Calculated properties

r2SCAN run on CuMn5Se8 in F-43m, #216 finished: mean Bader basin volume (Cu) = 15.4 Å³, mean Bader basin volume (Mn) = 11.9 Å³, mean Bader basin volume (Se) = 28.1 Å³
r2SCAN run on Zn-In-Sn-Al-O glass (cation ratio Zn:In:Sn:Al = 35:27:24:14) (remark: a learned potential made the glass) finished: static dielectric constant = 14.358
r2SCAN+rVV10 run on Ba2SrBiN in P4/mmm, #123 finished: elastic constant (C11) = 89.5 GPa, elastic constant (C12) = 15.4 GPa, elastic constant (C13) = 22.7 GPa, elastic constant (C33) = 89.3 GPa, elastic constant (C44) = 35.7 GPa, elastic constant (C66) = 23.3 GPa
r2SCAN+rVV10 run on amorphous Ti85Nb9Pb6 oxide (remark: a learned potential made the glass) finished: electronic dielectric constant = 5.50, static dielectric constant = 33.4
r2SCAN run on Ca2HfH8 in Imm2 finished: volume = 9.4 Å³/atom
HSE06 run on M-niobium pentoxide in I4/mmm, #139, uniaxially strained by -2% along [110] finished: mean electron mass = 0.52 m_e; vs observed: unstrained Nb2O5 (phase not stated): electron mass = 3 m_e (density-of-states)
HSE06 run on Na3Fe2SnO6 in C2, #5 finished: computed band gap = 1.90 eV
r2SCAN run on Hf2TaPd in P4/mmm, #123 finished: permittivity at 633 nm (ε1) = -9.8, permittivity at 633 nm (ε2) = 20
HSE12 run on NbSe2Cl2, atomically thin sheet, uniaxial strain of +1% in the sheet plane, transverse to the shortest primitive vector finished: computed smallest direct gap = 2.436 eV
r2SCAN+U run on cerium scandate in Pnma, #62 finished: mean Bader basin volume (Ce) = 17.4 Å³, mean Bader basin volume (Sc) = 8.1 Å³, mean Bader basin volume (O) = 13.4 Å³
r2SCAN+rVV10 run on Po2Se3S in C2/m, #12 finished: energy above hull = 0.0 meV/atom, cohesive energy = 2.79 eV/atom, density = 6.54 g/cm³, formation energy with spin-orbit coupling = 0.006 eV/atom
r2SCAN+U run on Tl4Cu6O5 in P31c, #159 finished: volume = 17.1 Å³/atom
PBEsol+DMFT run on Mn2Co21B6 in Fm-3m, at 3 GPa finished: largest lasting moment of a d shell in the paramagnet = 3.324 μB, largest instantaneous moment of a d shell = 3.556 μB
HSE06 run on BaVO2(AsO4) in P2_1/c, #14, (010) face, outermost layer O, subsurface Ba, from the bulk band edges finished: surface ionization energy = 7.69 eV
r2SCAN with HSE06 band edges run on CaMgSe2 in R-3m, Li on Ca's site (remark: further charges may be stable) finished: zero phonon line (electron capture at charge 0) = 3.17 eV
r2SCAN run on Ca2CdP2 in Cmc2_1, #36, at a temperature of 600 K finished: lattice thermal conductivity within one 100 nm grain (a) = 1.4 W/(m K), lattice thermal conductivity within one 100 nm grain (b) = 0.84 W/(m K), lattice thermal conductivity within one 100 nm grain (c) = 1.0 W/(m K)